crystal & symmetry & case & functional & remark & E_b (positive if bound) for neutral defects [eV] \\
\hline
HfO2 & #29 & Y–Sc complex (Y_Hf–Sc_Hf) & HSE06 & the host may rearrange around Sc_Hf–Y_Hf(0) & 0.60 \\